HSE06+SOC predicts that monoclinic RhSbAs (space group P2_1/c) has a undoped carriers of each sign (300 K) of 2.6e+14 per cm³, a undoped carriers of each sign (600 K) of 3e+17 per cm³ and a undoped carriers of each sign (900 K) of 4.7e+18 per cm³.
r²SCAN+SOC predicts that tetragonal CuIn3P2Te2 (space group P-4m2) (remark: The undoped crystal's own electrons and holes change the coefficient by 10 μV/K or more up to 10¹⁹ per cm³ at 600 K and up to 10¹⁹ at 900 K, and the second set's often at heavier doping and lower temperature too. Those values, of which some even have their sign reversed, hang on the gap, and on giving electrons and holes the same relaxation time. r2SCAN usually makes a gap too narrow. HSE06 gives these bands a gap of 0.66 eV) has a undoped carriers of each sign (300 K) of 2e+16 per cm³, a undoped carriers of each sign (600 K) of 6.9e+17 per cm³ and a undoped carriers of each sign (900 K) of 3.5e+18 per cm³.
r²SCAN+SOC predicts that tetragonal cadmium germanium nitride (CdGeN2) (space group I-42d) (remark: The undoped crystal's own electrons and holes change the coefficient by 10 μV/K or more up to 10¹⁸ per cm³ at 900 K, and the second set's often at heavier doping and lower temperature too. Those values hang on the gap, and on giving electrons and holes the same relaxation time. r2SCAN usually makes a gap too narrow. HSE06 gives these bands a gap of 2.03 eV) has a undoped carriers of each sign (900 K) of 4.1e+16 per cm³.
HSE06+SOC predicts that monoclinic Ba2Mg3Si4 (space group C2/m) has a undoped carriers of each sign (300 K) of 1.6e+20 per cm³, a undoped carriers of each sign (600 K) of 2.5e+20 per cm³ and a undoped carriers of each sign (900 K) of 3.7e+20 per cm³.
HSE06+SOC predicts that hexagonal ordered WSe0.5S1.5 (space group P-6m2) has a undoped carriers of each sign (600 K) of 1.2e+15 per cm³ and a undoped carriers of each sign (900 K) of 8.7e+16 per cm³.
r²SCAN+SOC predicts that monoclinic C7H6CuIN4 (space group C2) (remark: The undoped crystal's own electrons and holes change the coefficient by 10 μV/K or more up to 10¹⁸ per cm³ at 900 K, and the second set's often at heavier doping and lower temperature too. Those values hang on the gap, and on giving electrons and holes the same relaxation time. r2SCAN usually makes a gap too narrow. HSE06 gives these bands a gap of 2.79 eV; The holes are so heavy that they may hop rather than move in bands, which the calculation assumes) has a undoped carriers of each sign (900 K) of 8.3e+16 per cm³.
r²SCAN+SOC gives rhombohedral AgAsO3 (space group R-3) (remark: The undoped crystal's own electrons and holes change the coefficient by 10 μV/K or more up to 10¹⁹ per cm³ at 900 K, and the second set's often at heavier doping and lower temperature too. Those values hang on the gap, and on giving electrons and holes the same relaxation time. r2SCAN usually makes a gap too narrow. HSE06 gives these bands a gap of 2.17 eV) a undoped carriers of each sign (600 K) of 9.1e+15 per cm³ and a undoped carriers of each sign (900 K) of 4e+17 per cm³.
r²SCAN+SOC predicts that stannite Cu2BeSnS4 (remark: The undoped crystal's own electrons and holes change the coefficient by 10 μV/K or more up to 10¹⁹ per cm³ at 600 K and up to 10²⁰ at 900 K, and the second set's often at heavier doping and lower temperature too. Those values, of which some even have their sign reversed, hang on the gap, and on giving electrons and holes the same relaxation time. r2SCAN usually makes a gap too narrow. HSE06 gives these bands a gap of 1.16 eV) has a undoped carriers of each sign (300 K) of 1.4e+16 per cm³, a undoped carriers of each sign (600 K) of 1.5e+18 per cm³ and a undoped carriers of each sign (900 K) of 1.2e+19 per cm³.
HSE06+SOC gives K2NiAs2 (space group Cmcm) a undoped carriers of each sign (900 K) of 6e+16 per cm³.
r²SCAN+SOC gives triclinic Y3CuO6 (space group P-1) (remark: The undoped crystal's own electrons and holes change the coefficient by 10 μV/K or more up to 10¹⁸ per cm³ at 900 K, and the second set's often at heavier doping and lower temperature too. Those values hang on the gap, and on giving electrons and holes the same relaxation time. r2SCAN usually makes a gap too narrow. HSE06 gives these bands a gap of 2.26 eV) a undoped carriers of each sign (600 K) of 1.2e+16 per cm³ and a undoped carriers of each sign (900 K) of 8.3e+17 per cm³.
r²SCAN+SOC gives hexagonal barium zirconium selenide (space group P6_3/mmc) (remark: The undoped crystal's own electrons and holes change the coefficient by 10 μV/K or more up to 10¹⁹ per cm³ at 300 K, up to 10²⁰ at 600 K and up to 10²⁰ at 900 K, and the second set's often at heavier doping and lower temperature too. Those values hang on the gap, and on giving electrons and holes the same relaxation time. r2SCAN can close a real gap. HSE06 gives these bands a gap of 0.02 eV) a undoped carriers of each sign (300 K) of 1.2e+19 per cm³, a undoped carriers of each sign (600 K) of 5e+19 per cm³ and a undoped carriers of each sign (900 K) of 1.2e+20 per cm³.
HSE06+SOC gives orthorhombic Rb2TeSe2 (space group Cmc2_1) a undoped carriers of each sign (900 K) of 3e+16 per cm³.
r²SCAN+SOC gives hexagonal SrInAsO (space group P6_3mc) a undoped carriers of each sign (900 K) of 6e+15 per cm³.
r²SCAN+SOC predicts that cubic ordered Mg0.25Cd0.75O (space group P-43m) (remark: The undoped crystal's own electrons and holes change the coefficient by 10 μV/K or more up to 10¹⁸ per cm³ at 600 K and up to 10¹⁹ at 900 K, and the second set's often at heavier doping and lower temperature too. Those values, of which some even have their sign reversed, hang on the gap, and on giving electrons and holes the same relaxation time. r2SCAN usually makes a gap too narrow. HSE06 gives these bands a gap of 1.83 eV) has a undoped carriers of each sign (600 K) of 3e+16 per cm³ and a undoped carriers of each sign (900 K) of 8.8e+17 per cm³.
HSE06+SOC gives monoclinic CuBeGaSe3 (space group Cm) a undoped carriers of each sign (900 K) of 7.7e+14 per cm³.
r²SCAN+SOC gives triclinic Cu2InAlSeS3 (space group P1) (remark: The undoped crystal's own electrons and holes change the coefficient by 10 μV/K or more up to 10¹⁸ per cm³ at 900 K, and the second set's often at heavier doping and lower temperature too. Those values hang on the gap, and on giving electrons and holes the same relaxation time. r2SCAN usually makes a gap too narrow. HSE06 gives these bands a gap of 1.87 eV) a undoped carriers of each sign (600 K) of 2e+15 per cm³ and a undoped carriers of each sign (900 K) of 1.2e+17 per cm³.
r²SCAN+SOC gives tetragonal CdBe4Te5 (space group I-4m2) a undoped carriers of each sign (900 K) of 5.2e+14 per cm³.
r²SCAN+SOC predicts that monoclinic Ba2Cu2HfSe5 (space group C2/m) (remark: The undoped crystal's own electrons and holes change the coefficient by 10 μV/K or more up to 10¹⁸ per cm³ at 300 K, up to 10¹⁹ at 600 K and up to 10²⁰ at 900 K, and the second set's often at heavier doping and lower temperature too. Those values, of which some even have their sign reversed, hang on the gap, and on giving electrons and holes the same relaxation time. r2SCAN usually makes a gap too narrow. HSE06 gives these bands a gap of 0.67 eV) has a undoped carriers of each sign (300 K) of 2.7e+17 per cm³, a undoped carriers of each sign (600 K) of 6.7e+18 per cm³ and a undoped carriers of each sign (900 K) of 2.9e+19 per cm³.
r²SCAN+SOC predicts that monoclinic vanadium diarsenide (VAs2) (space group C2/m) (remark: The undoped crystal's own electrons and holes change the coefficient by 10 μV/K or more up to 10²¹ per cm³ at 300 K, up to 10²¹ at 600 K and up to 10²¹ at 900 K, and the second set's often at heavier doping and lower temperature too. Those values, of which some even have their sign reversed, hang on the overlap, and on giving electrons and holes the same relaxation time. r2SCAN can close a real gap. HSE06 gives these bands no gap) has a undoped carriers of each sign (300 K) of 2.4e+20 per cm³, a undoped carriers of each sign (600 K) of 3.6e+20 per cm³ and a undoped carriers of each sign (900 K) of 5.4e+20 per cm³.
HSE06+SOC gives Sn3O4 (space group Pbam) a undoped carriers of each sign (900 K) of 4.1e+15 per cm³.
r²SCAN+SOC predicts that monoclinic Cd2P3I (space group C2/c) has a undoped carriers of each sign (900 K) of 1.5e+16 per cm³.
r²SCAN+SOC predicts that wurtzite boron phosphide has a undoped carriers of each sign (600 K) of 3.5e+14 per cm³ and a undoped carriers of each sign (900 K) of 3.4e+16 per cm³.
r²SCAN+SOC gives orthorhombic PdS2 (space group Pbca) (remark: The undoped crystal's own electrons and holes change the coefficient by 10 μV/K or more up to 10¹⁹ per cm³ at 300 K, up to 10²⁰ at 600 K and up to 10²⁰ at 900 K, and the second set's often at heavier doping and lower temperature too. Those values, of which some even have their sign reversed, hang on the gap, and on giving electrons and holes the same relaxation time. r2SCAN usually makes a gap too narrow. HSE06 gives these bands a gap of 0.86 eV) a undoped carriers of each sign (300 K) of 8.1e+18 per cm³, a undoped carriers of each sign (600 K) of 4.8e+19 per cm³ and a undoped carriers of each sign (900 K) of 1.2e+20 per cm³.
r²SCAN+SOC gives orthorhombic BaAl2Te4 (space group Cccm) a undoped carriers of each sign (900 K) of 1e+15 per cm³.